ruthenium diselenide (#205), on the r2SCAN structure by LC-ωPBE → theoretical smallest direct band-gap energy E$_{g}$,dir 5.87 eV